Hf₂TiOs₂Pd₂ (No. 139) by r²SCAN -> cell volume V (14 atoms) 227.5 Å³
Co₂Cu₄AgTi (No. 25) by EAM (force field) -> unit cell volume (Z = 1) 105.9 Å³
TaZn₈ (No. 139) by r²SCAN -> cell volume V (18 atoms) 267.9 Å³
Na₅Ge₄Cl (No. 111) by GGA-PBE -> cell volume V 282.9 Å³, number of formula units Z 1
hexagonal Laves phase HfCr₂ by r²SCAN -> unit-cell volume (Z = 4) 175.7 Å³, volume per atom 14.64 Å³
MgZnGe₂O₆ (No. 146) by RPBE -> unit cell volume (hexagonal axes) 317.6 Å³, number of atoms in the cell 30
Cs₂Mg₃H₈ (No. 12) by r²SCAN -> volume of the conventional unit cell (Z = 2) 436.5 Å³
CuMnTe2 (P-4m2) by r²SCAN+rVV10 -> volume of the unit cell (4 atoms) 109.0 Å³
Sc₃Hg₄N₂ (No. 164) by r²SCAN+rVV10 -> volume of the conventional unit cell 154.8 Å³, number of atoms in the cell 9
Nb₁₆Co₁₅Ge₁₆ (No. 217) by r²SCAN -> conventional cell volume (94 atoms) 1444 Å³, volume per atom 15.36 Å³
NiVTe₅ (No. 63) by r²SCAN+rVV10 -> cell volume V 708.1 Å³, number of formula units Z 4
TiAl3-type Pd₃In by r²SCAN -> cell volume V 127.9 Å³, number of atoms in the cell 8
Ba₄Pt₂Zn (No. 8) by r²SCAN -> volume of the conventional unit cell 1027 Å³, number of atoms in the cell 28
double perovskite Ba₂LuNbO₆ by r²SCAN -> conventional cell volume (40 atoms) 589.6 Å³
titanium disulfide (No. 166) by rVV10 -> conventional cell volume (hexagonal axes) 181.6 Å³, number of formula units Z 3, volume per atom 20.18 Å³
D022 titanium trialuminide (No. 139) by optB86b-vdW -> cell volume 126.2 Å³, number of atoms in the cell 8, volume per atom 15.77 Å³
layered perovskite Ca₃Ti₂O₇ by r²SCAN -> unit cell volume (Z = 4) 571.2 Å³
ordered Zr₁.₅Ti₀.₅N (No. 38) by GGA-PBE -> volume of the conventional unit cell (12 atoms) 182.9 Å³
Sb₃AsTe₆ (No. 160) by r²SCAN -> volume of the conventional unit cell (hexagonal axes, 30 atoms) 987.9 Å³, volume per atom 32.93 Å³
MnPt4Pd3 (I4/mmm) by MACE-MPA-0 (machine-learned potential) -> cell volume V 244.8 Å³, number of atoms in the cell 16, volume per atom 15.30 Å³
Hf3Co4Ni2Si6 (C2/m) by PET-OMat-S (machine-learned potential) -> cell volume 402.2 Å³, number of atoms in the cell 30
Mg₂CrTi₂O₈ (No. 14) by r²SCAN+U -> cell volume V 262.6 Å³, number of atoms in the cell 26, volume per atom 10.10 Å³
LiCaBN₂ (No. 119) by LDA -> unit-cell volume 154.9 Å³, number of formula units Z 2
CoSCl (No. 12) by LDA -> unit cell volume (Z = 4) 193.4 Å³
ferric vanadate (No. 20) by r²SCAN+U -> unit-cell volume 503.5 Å³, number of atoms in the cell 24
Lu4Ta2O11 (Cm) by GGA-PBE -> unit cell volume 421.6 Å³, number of atoms in the cell 34
SrAg₃ (No. 194) by MACE-MPA-0 (machine-learned potential) -> unit cell volume (Z = 2) 203.3 Å³, volume per atom 25.41 Å³
LiPdAu₆ (No. 139) by TM -> unit cell volume 259.7 Å³, number of atoms in the cell 16
Sb₃As (No. 166) by LDA -> unit cell volume (hexagonal axes) 661.8 Å³, number of formula units Z 6
Ni₆Al₂BiSb (No. 25) by r²SCAN -> unit cell volume (10 atoms) 146.4 Å³
GdAg₃Br₆ (No. 5) by r²SCAN+rVV10 -> cell volume V (20 atoms) 558.8 Å³
ScNiC₂ (No. 38) by GGA-PBEsol -> volume of the unit cell 82.93 Å³, number of atoms in the cell 8